Calculated properties

Ba2Pd8As (Amm2) | r²SCAN | CIE 1976 lightness: 78 | a*: -1 | b* coordinate in CIELAB colour space: 3 | C*: 3
Zn3Au3Ag2 (Immm, orthorhombic) | r²SCAN | CIE 1976 lightness: 89 | a*: 1 | b* coordinate in CIELAB colour space: 6 | C*: 6
LaSr2N2 (R-3m, rhombohedral) | r2SCAN+rVV10 | CIE 1976 lightness: 56 | a*: -2 | b* coordinate in CIELAB colour space: -1 | C*: 2
Rh5CuZn4 (P4/mmm) | r²SCAN | CIE 1976 lightness: 76 | a*: 0.00 | b* coordinate in CIELAB colour space: -3 | C*: 3
CuY4S2 (Cmcm, orthorhombic) | r²SCAN | CIE 1976 lightness: 67 | a*: 1 | b* coordinate in CIELAB colour space: 5 | C*: 5
Ni3YB (Imma, orthorhombic) | r²SCAN | CIE 1976 lightness: 81 | a*: -1 | b* coordinate in CIELAB colour space: 10 | C*: 10
MgVRuIr (F-43m) | r²SCAN | CIE 1976 lightness: 85 | a*: 0.00 | b* coordinate in CIELAB colour space: 1 | C*: 1
Y8GeSe4S3 (R-3m) | r²SCAN | CIE 1976 lightness: 59 | a*: 7 | b* coordinate in CIELAB colour space: 9 | C*: 11
SrIrAs2 (R-3m) | r²SCAN | CIE 1976 lightness: 67 | a*: 2 | b* coordinate in CIELAB colour space: 3 | C*: 3
CoCrMo (Imma, orthorhombic) | r²SCAN | CIE 1976 lightness: 83 | a*: 1 | b* coordinate in CIELAB colour space: 2 | C*: 2
Al3NiSc2 (P63/mmc, hexagonal) | r²SCAN | CIE 1976 lightness: 79 | a*: -2 | b* coordinate in CIELAB colour space: 5 | C*: 5
Ba3Tl4Sb4 (Immm) | r2SCAN+rVV10 | CIE 1976 lightness: 76 | a*: 2 | b* coordinate in CIELAB colour space: 0.00 | C*: 2